DFT results

Crystal  Symmetry  Functional  Volume of the MLFF-optimized structure without DFT optimization [Å3/atom]  MLIP formation energy (MLIP-relaxed structure, no DFT relaxation) [eV per atom]  ΔE_MLIP vs. competing phases (MLIP-relaxed, not DFT-relaxed) [meV atom⁻¹]
Ba3F9Tl  R-3m  a learned potential, on a structure that the potential relaxed and DFT didn't  17.17  -3.488  44
Mg2Rh3Hg2  I4/mmm  a learned potential, on a structure that the potential relaxed and DFT didn't  15.97  -0.255  53